First-principles data

[r2SCAN] Hf2Ge0.75Ni0.25 (space group I4/mcm), random alloy: energy of mixing = 28.3 meV per atom, solid-solution interaction parameter W = 0.452 eV per shared site, net spin moment m_s = 0.00 μB per atom, ρ_calc = 12.47 g/cm3, departure of the cell volume from Vegard's law (positive if larger) = 0.5 %
[r2SCAN] Cu1.917Ag1.083AsS4 (space group Pmn2_1), random alloy: energy of mixing = 16.7 meV per atom, solid-solution interaction parameter W = 0.193 eV per shared site, ρ_calc = 4.68 g/cm3, departure of the cell volume from Vegard's law (positive if larger) = -0.2 %